DFT results

1. AlB2-type HfB$_{2}$, uniaxially strained by -0.8% along [0001]: PBEsol ρ × λ parallel to the c axis 24.75 10⁻¹⁶ Ω m², strain energy 0.845 meV/atom, uniaxial stress (tension positive) -3.358 GPa
2. Au5Sn [R32]: PBEsol ρ × λ parallel to the c axis 16.61 10⁻¹⁶ Ω m²
3. AlB$_{2}$ [P6/mmm]: vdW-DF-cx ρ × λ parallel to the c axis 6.787 10⁻¹⁶ Ω m²
4. hexagonal close-packed Zr: r2SCAN ρ × λ parallel to the c axis 11.95 10⁻¹⁶ Ω m²
5. cubic ReO$_{3}$, -3% (111) biaxial strain: PBEsol ρ × λ parallel to the c axis 12.20 10⁻¹⁶ Ω m², strain energy 23.24 meV/atom, average in-plane stress (tensile positive) -9.555 GPa
6. phi-AgIn2 [I4/mcm], +0.5% biaxial strain in the (001) plane: PBEsol ρ × λ parallel to the c axis 9.537 10⁻¹⁶ Ω m², average in-plane stress (tensile positive) 0.615 GPa
7. CaPd5 [P6/mmm]: r2SCAN ρ × λ parallel to the c axis 6.596 10⁻¹⁶ Ω m²
8. Ni$_{2}$CaSi$_{2}$ [I4/mmm], lattice fixed to that of LaNi$_{2}$Si$_{2}$: r2SCAN ρ × λ parallel to the c axis 11.44 10⁻¹⁶ Ω m²
9. AlRu [P4/mmm], lattice fixed to that of RuIr: PBE ρ × λ parallel to the c axis 5.853 10⁻¹⁶ Ω m²
10. hexagonal close-packed Zn, -2.4% (0001) biaxial strain: PBEsol+D3(BJ) ρ × λ parallel to the c axis 6.662 10⁻¹⁶ Ω m², average in-plane stress (tensile positive) -7.153 GPa
11. hexagonal close-packed Ti, 3 GPa: PBEsol ρ × λ parallel to the c axis 9.497 10⁻¹⁶ Ω m²
12. Al$_{2}$Li$_{3}$ [R-3m]: PBEsol ρ × λ parallel to the c axis 18.92 10⁻¹⁶ Ω m²
13. WNb [P4/nmm], (2+2) SL: PBEsol ρ × λ parallel to the c axis 7.941 10⁻¹⁶ Ω m²
14. rock-salt ScAs [Fm-3m], +2.4% biaxial strain in the (001) plane: PBE ρ × λ parallel to the c axis 38.72 10⁻¹⁶ Ω m², strain energy 14.74 meV/atom, average in-plane stress (tensile positive) 4.470 GPa
15. TaHfC$_{2}$ [P4/mmm], (1+1) SL: PBE ρ × λ parallel to the c axis 9.044 10⁻¹⁶ Ω m²
16. NaZnSb [P4/nmm]: PBEsol ρ × λ parallel to the c axis 398.8 10⁻¹⁶ Ω m²